Calculations on Ni3 Pd1 Si4 (No. 11) with r2SCAN yield a free-carrier plasma frequency of 4.99 eV, a root-mean-square Fermi velocity of 6.73 ×10⁵ m/s, a λ × ρ_0 of 13.7 ×10⁻¹⁶ Ω m², a ħω_p,min of 4.36 eV, a maximum plasma frequency of 5.42 eV and a resistivity–mean free path product along the best axis of 11.1 ×10⁻¹⁶ Ω m².

With r2SCAN+rVV10, we obtain for K2In3Cl8 (C2/m) a free-carrier plasma frequency of 1.26 eV, a root-mean-square Fermi velocity of 3.19 ×10⁵ m/s, a λ × ρ_0 of 98.3 ×10⁻¹⁶ Ω m², a ħω_p,min of 0.07 eV, a maximum plasma frequency of 2.16 eV and a resistivity–mean free path product along the best axis of 33.4 ×10⁻¹⁶ Ω m².

Calculations on Al5 Ca1 Rh1 (No. 123) with r2SCAN yield a free-carrier plasma frequency of 4.82 eV, a root-mean-square Fermi velocity of 7.31 ×10⁵ m/s, a λ × ρ_0 of 16.2 ×10⁻¹⁶ Ω m², a ħω_p,min of 4.19 eV, a maximum plasma frequency of 5.10 eV and a resistivity–mean free path product along the best axis of 14.2 ×10⁻¹⁶ Ω m².

Calculations on Ca3Pd4Si2 (C2/m) with r2SCAN yield a free-carrier plasma frequency of 3.69 eV, a root-mean-square Fermi velocity of 4.93 ×10⁵ m/s, a λ × ρ_0 of 19.6 ×10⁻¹⁶ Ω m², a ħω_p,min of 2.03 eV, a maximum plasma frequency of 4.59 eV and a resistivity–mean free path product along the best axis of 12.6 ×10⁻¹⁶ Ω m².

Calculations on Ba2Sr6Pt (Fm-3m) with r2SCAN yield a free-carrier plasma frequency of 1.78 eV, a root-mean-square Fermi velocity of 3.02 ×10⁵ m/s, a λ × ρ_0 of 52.0 ×10⁻¹⁶ Ω m² and a current spin polarization of 0.0 %.

With r2SCAN+rVV10, we obtain for CaMgBi2 (P4/nmm) a free-carrier plasma frequency of 4.76 eV, a root-mean-square Fermi velocity of 9.71 ×10⁵ m/s, a λ × ρ_0 of 31.7 ×10⁻¹⁶ Ω m², a ħω_p,min of 0.52 eV, a maximum plasma frequency of 5.82 eV and a resistivity–mean free path product along the best axis of 21.9 ×10⁻¹⁶ Ω m².

With r2SCAN, we obtain for Ca1 In4 Mg2 Sr1 (No. 166) a free-carrier plasma frequency of 3.88 eV, a root-mean-square Fermi velocity of 7.00 ×10⁵ m/s, a λ × ρ_0 of 24.5 ×10⁻¹⁶ Ω m², a ħω_p,min of 3.72 eV, a maximum plasma frequency of 3.96 eV and a resistivity–mean free path product along the best axis of 24.4 ×10⁻¹⁶ Ω m².

With r2SCAN, we obtain for C1 Ni1 V3 (No. 11) a free-carrier plasma frequency of 2.66 eV, a root-mean-square Fermi velocity of 2.02 ×10⁵ m/s, a λ × ρ_0 of 16.3 ×10⁻¹⁶ Ω m², a ħω_p,min of 2.02 eV, a maximum plasma frequency of 3.25 eV and a resistivity–mean free path product along the best axis of 11.8 ×10⁻¹⁶ Ω m².

Calculations on LaMn4Se8 (R-3m) with r2SCAN+rVV10 yield a free-carrier plasma frequency of 2.14 eV, a root-mean-square Fermi velocity of 2.83 ×10⁵ m/s, a λ × ρ_0 of 33.5 ×10⁻¹⁶ Ω m², a ħω_p,min of 1.59 eV, a maximum plasma frequency of 2.37 eV and a resistivity–mean free path product along the best axis of 28.3 ×10⁻¹⁶ Ω m².

With r2SCAN, we obtain for Cu1 Pt2 Si4 (No. 9) a free-carrier plasma frequency of 3.00 eV, a root-mean-square Fermi velocity of 5.00 ×10⁵ m/s, a λ × ρ_0 of 30.2 ×10⁻¹⁶ Ω m², a ħω_p,min of 2.58 eV, a maximum plasma frequency of 3.54 eV and a resistivity–mean free path product along the best axis of 22.5 ×10⁻¹⁶ Ω m².

With r2SCAN, we obtain for Mg1 P3 Rh6 Si1 (No. 187) a free-carrier plasma frequency of 2.96 eV, a root-mean-square Fermi velocity of 3.40 ×10⁵ m/s, a λ × ρ_0 of 20.9 ×10⁻¹⁶ Ω m², a ħω_p,min of 2.82 eV, a maximum plasma frequency of 3.22 eV and a resistivity–mean free path product along the best axis of 17.6 ×10⁻¹⁶ Ω m².

With r2SCAN, we obtain for NaAuP (C2/m) a free-carrier plasma frequency of 1.49 eV, a root-mean-square Fermi velocity of 5.94 ×10⁵ m/s, a λ × ρ_0 of 138 ×10⁻¹⁶ Ω m², a ħω_p,min of 0.70 eV, a maximum plasma frequency of 2.37 eV and a resistivity–mean free path product along the best axis of 58.9 ×10⁻¹⁶ Ω m².

Calculations on AgTi4Se8 (R-3m) with r2SCAN yield a free-carrier plasma frequency of 1.76 eV, a root-mean-square Fermi velocity of 2.77 ×10⁵ m/s, a λ × ρ_0 of 47.2 ×10⁻¹⁶ Ω m², a ħω_p,min of 0.47 eV, a maximum plasma frequency of 2.13 eV and a resistivity–mean free path product along the best axis of 32.6 ×10⁻¹⁶ Ω m².

With r2SCAN, we obtain for Al5 Nb1 Ru6 (No. 71) a free-carrier plasma frequency of 4.11 eV, a root-mean-square Fermi velocity of 3.69 ×10⁵ m/s, a λ × ρ_0 of 12.2 ×10⁻¹⁶ Ω m², a ħω_p,min of 3.38 eV, a maximum plasma frequency of 4.52 eV and a resistivity–mean free path product along the best axis of 10.8 ×10⁻¹⁶ Ω m².

Calculations on Zn4Ga (C2/m) with r2SCAN yield a free-carrier plasma frequency of 9.01 eV, a root-mean-square Fermi velocity of 14.3 ×10⁵ m/s, a λ × ρ_0 of 9.13 ×10⁻¹⁶ Ω m², a ħω_p,min of 6.82 eV, a maximum plasma frequency of 10.11 eV and a resistivity–mean free path product along the best axis of 7.47 ×10⁻¹⁶ Ω m².

With r2SCAN, we obtain for Al1 Hf4 Pt1 (No. 97) a free-carrier plasma frequency of 2.65 eV, a root-mean-square Fermi velocity of 2.49 ×10⁵ m/s, a λ × ρ_0 of 19.6 ×10⁻¹⁶ Ω m², a ħω_p,min of 1.80 eV, a maximum plasma frequency of 3.81 eV and a resistivity–mean free path product along the best axis of 10.5 ×10⁻¹⁶ Ω m².

Calculations on Ba6RhPd2Ag (R3) with r2SCAN yield a free-carrier plasma frequency of 1.83 eV, a root-mean-square Fermi velocity of 3.44 ×10⁵ m/s, a λ × ρ_0 of 55.0 ×10⁻¹⁶ Ω m², a ħω_p,min of 1.65 eV, a maximum plasma frequency of 2.15 eV and a resistivity–mean free path product along the best axis of 42.0 ×10⁻¹⁶ Ω m².

Calculations on Cu4 Sc3 Sn2 (No. 189) with r2SCAN yield a free-carrier plasma frequency of 3.84 eV, a root-mean-square Fermi velocity of 4.11 ×10⁵ m/s, a λ × ρ_0 of 14.2 ×10⁻¹⁶ Ω m², a ħω_p,min of 3.49 eV, a maximum plasma frequency of 4.45 eV and a resistivity–mean free path product along the best axis of 10.5 ×10⁻¹⁶ Ω m².

Calculations on Ag1 Au1 In2 Pd2 Zr2 (No. 115) with r2SCAN yield a free-carrier plasma frequency of 4.38 eV, a root-mean-square Fermi velocity of 5.97 ×10⁵ m/s, a λ × ρ_0 of 16.0 ×10⁻¹⁶ Ω m², a ħω_p,min of 4.19 eV, a maximum plasma frequency of 4.47 eV and a resistivity–mean free path product along the best axis of 15.3 ×10⁻¹⁶ Ω m².

Calculations on Ga3 Sn1 (No. 63) with r2SCAN yield a free-carrier plasma frequency of 9.91 eV, a root-mean-square Fermi velocity of 14.0 ×10⁵ m/s, a λ × ρ_0 of 7.40 ×10⁻¹⁶ Ω m², a ħω_p,min of 9.03 eV, a maximum plasma frequency of 10.62 eV and a resistivity–mean free path product along the best axis of 6.60 ×10⁻¹⁶ Ω m².

Calculations on Pd3Bi2S2 (C2/m) with r2SCAN yield a free-carrier plasma frequency of 3.56 eV, a root-mean-square Fermi velocity of 6.07 ×10⁵ m/s, a λ × ρ_0 of 25.3 ×10⁻¹⁶ Ω m², a ħω_p,min of 2.78 eV, a maximum plasma frequency of 4.09 eV and a resistivity–mean free path product along the best axis of 19.5 ×10⁻¹⁶ Ω m².

With r2SCAN, we obtain for Au2 Ba1 Sn2 (No. 139) a free-carrier plasma frequency of 5.29 eV, a root-mean-square Fermi velocity of 8.76 ×10⁵ m/s, a λ × ρ_0 of 15.8 ×10⁻¹⁶ Ω m², a ħω_p,min of 5.21 eV, a maximum plasma frequency of 5.33 eV and a resistivity–mean free path product along the best axis of 15.3 ×10⁻¹⁶ Ω m².

Calculations on Ni4 Si1 Zn3 (No. 123) with r2SCAN yield a free-carrier plasma frequency of 5.46 eV, a root-mean-square Fermi velocity of 6.03 ×10⁵ m/s, a λ × ρ_0 of 10.9 ×10⁻¹⁶ Ω m², a ħω_p,min of 5.13 eV, a maximum plasma frequency of 6.07 eV and a resistivity–mean free path product along the best axis of 10.7 ×10⁻¹⁶ Ω m².

Calculations on Na6 Sb4 Tl1 (No. 15) with r2SCAN+rVV10 yield a free-carrier plasma frequency of 0.62 eV, a root-mean-square Fermi velocity of 2.96 ×10⁵ m/s, a λ × ρ_0 of 403 ×10⁻¹⁶ Ω m², a ħω_p,min of 0.35 eV, a maximum plasma frequency of 0.76 eV and a resistivity–mean free path product along the best axis of 281 ×10⁻¹⁶ Ω m².